r2SCAN+rVV10 predicts that La1 Sb1 Sr1 Te1 in R3m, no. 160 (remark: without LO-TO splitting) has a highest zone-center phonon frequency of 146 cm-1.

r²SCAN gives As1 Mg1 Ni1 in P4/nmm, no. 129 a nearest neighbours (Ni–As) of 2.42 Å and a nearest neighbours (Mg–As) of 2.69 Å.

r2SCAN+rVV10 gives Cs1 F1 Se1 Tl2 in P21/m, no. 11 a nearest neighbours (Tl–F) of 2.34 Å, a nearest neighbours (Cs–F) of 2.82 Å and a nearest neighbours (Tl–Se) of 3.03 Å.

r²SCAN predicts that the (010) H3 K1 O8 S2 surface in P21/c, no. 14 (outermost layer 2 O, subsurface a half layer of K and S) has a filled surface states above valence top of 0.17 eV and a tensile surface stress averaged over directions of 0.3 N/m.

HISS predicts that the (11-20) Ca1 P1 Pt1 surface in P-6m2, no. 187 (10.0 Å film) (remark: doubtful) has a density of states within about 0.2 eV of the Fermi level of 0.240 states/eV per atom.

r²SCAN gives Cu1 Mn3 Pd4 in Fmmm, no. 69 a volume of 14.4 Å³/atom.

RPA+ on r2SCAN's orbitals predicts that V_O-mediated N_O diffusion in polar orthorhombic hafnium dioxide (charge state -1) (remark: The program warned of excitonic_instability at the lowest form or on the highest hop, so an electronic state may not be the lowest; At the highest saddle the closed shell isn't the lowest electronic state; If the spin changes on the way, to 2 unpaired electrons, the barrier in HSE06 could be as low as 3.03 eV; r2SCAN's gap at that k-point is only 0.30 eV in one structure, and the RPA is unsure at small gaps; this method missed its lab check) has a migration barrier (along [0 0 1]) of 2.92 eV.

r2SCAN+rVV10 predicts that C10H13BrO2 in P21, no. 4 has an electrons per atom (filled shells, Br 4p) of 5.1 and a band centre from the valence band top (filled shells, Br 4p) of -1.75 eV.

HSE gives F1 Fe1 O4 Se1 in P-1, no. 2 a calculated least direct gap of 4.01 eV.

r²SCAN predicts that Cu1 In1 O3 S1 Sr2 in P4/nmm, no. 129 has an energy above hull of 68 meV/atom, a cohesive energy of 4.72 eV/atom and a density of 5.55 g/cm³.

r2SCAN+U predicts that Hg2 Mn3 O8 in C2/m, no. 12 has a mean on site force constant (Hg) of 123 N/m, a mean on site force constant (Mn) of 439 N/m and a mean on site force constant (O) of 213 N/m.

r2SCAN+rVV10 predicts that h-BN monolayer in contact with NiSi2(110) has a unrelaxed work of separation of 0.311 J/m², a spacing of 3.53 Å, a work function of the contact of 4.885 eV and a change of vacuum level on adding the sheet of -0.545 eV.

optPBE-vdW predicts that beryllia (BeO) in P42/mnm, no. 136 (+4.5% biaxial strain in the (110) plane, other dimensions held) has an energy relative to the unstrained cell of 42.75 meV/atom and a mean in-plane stress, positive in tension of 19.36 GPa.

PBEsol+D3(BJ) predicts that Br1 Ca1 S2 Sb1 in C2/m, no. 12 has a calculated band gap of 1.47 eV.

r²SCAN predicts that a disordered solid solution of YxLa1−xB4 (x = 0.5) in P4/mbm, no. 127 has a mixing energy of 8.0 meV/atom, an interaction parameter of 0.160 eV per shared site, a density of 4.88 g/cm³ and a volume above Vegard's law of 0.2 %.

r2SCAN+U gives MnSnF6 in Fm-3m a mean Bader charge (Mn) of 1.73 e, a mean Bader charge (Sn) of 2.88 e and a mean Bader charge (F) of -0.77 e.